Calculated properties

VMnCo2As2 (I-42d)
functional: r2SCAN
magnetic moment: 4.00 μB per formula unit

Gd6Zn23 intermetallic (Fm-3m)
functional: r2SCAN
total spin moment: 0.00 μB/formula unit

Y3Ni2RhAs3 (Cmcm)
functional: r2SCAN
magnetic moment: 0.00 μB/formula unit

IrCo2Al2Ga intermetallic (I4/mmm)
functional: HSE03
remark: another spin order may be lower
net magnetic moment: 1.51 μB per formula unit

Lu3BiO3 (lutetium bismuth oxide) (Imm2)
functional: r2SCAN
total spin moment per formula unit: 0.00 μB

ZnSn2Sb (I-42d)
functional: r²SCAN+rVV10
total spin moment: 0.00 μB per formula unit

Nb3B5 (niobium boride) (P-62m)
functional: r2SCAN
total moment μ_tot: 0.00 μB per formula unit

Na2Sc5S6 (R-3m)
functional: r²SCAN+rVV10
total magnetic moment: 0.00 μB per formula unit

SrZnBr4 (strontium zinc bromide) (I-42m)
functional: r²SCAN+rVV10
total magnetic moment: 0.00 μB per formula unit

Mn2CoZn intermetallic (P4mm)
functional: HSE06
total spin moment: 10.68 μB/formula unit

SrCa2O3 (strontium calcium oxide) (I4/mmm)
functional: HSEsol
net moment per formula unit: 0.00 μB

Be2SiON2 (Pmc2_1)
functional: r2SCAN
total spin moment per formula unit: 0.00 μB

Ta2NbCr intermetallic (P4/mmm)
functional: r2SCAN
magnetic moment: 0.00 μB per formula unit

CrMn2As3 (chromium manganese arsenide) (P2/m)
functional: r2SCAN
total spin moment: 10.6 μB/formula unit

Cd3FeO4 (Fmmm)
functional: PBE
remark: not the ground state
total spin moment: 2.49 μB/formula unit

Ni3Bi2S2 (I213)
functional: r²SCAN+rVV10
magnetic moment: 0.00 μB per formula unit

Hf3Ni2Si (hafnium nickel silicide) (Cmcm)
functional: r2SCAN
net magnetic moment per f.u.: 0.00 μ_B

CdNiF5 (P-1)
functional: r²SCAN+U
net magnetic moment: 0.00 μB/formula unit

Ni(IO3)2·4H2O (P2_1/c)
functional: r²SCAN+rVV10
magnetic moment: 2.00 μB/formula unit

CsNb5W4Si18N36 (Cm)
functional: r2SCAN
remark: the magnetic order is undecided
total spin moment: 1.24 μB per formula unit

MgCo8Al7 intermetallic (Pm-3m)
functional: revTPSS
net moment: 0.00 μB/formula unit

WReOs2 (Cmcm)
functional: r2SCAN
net magnetic moment: 0.00 μB/formula unit

Co3AuN (cobalt gold nitride) (Pm-3m)
functional: LDA
net magnetic moment per f.u.: 4.00 μ_B

CdFeTa2O7 (Ima2)
functional: r2SCAN
magnetic moment: 0.00 μB per formula unit

LiHg2In2 intermetallic (Immm)
functional: r2SCAN
net magnetic moment: 0.00 μB/formula unit

MgPtIrO6 (magnesium platinum iridium oxide) (P-31c)
functional: r2SCAN
magnetic moment: 0.00 μB/formula unit

Ba2PoMnO6 (Fm-3m)
functional: r2SCAN
remark: not the ground state
total magnetic moment: 3.0 μB per formula unit

pyrochlore Y2Ti2O7 (Fd-3m)
functional: SCAN
total magnetic moment: 0.00 μB per formula unit

Ti4ZnN2 (Cmcm)
functional: r2SCAN
magnetic moment per formula unit: 0.00 μB

CaLaFeSbO6 (P1)
functional: r²SCAN+U
net moment per formula unit: 0.00 μB

Rb3YF6 (rubidium yttrium fluoride) (I4/mmm)
functional: HSE06
magnetic moment per formula unit: 0.00 μB

Mn6GaGe (manganese gallium germanide) (P4/mmm)
functional: PBEsol
total spin moment: 2.01 μB per formula unit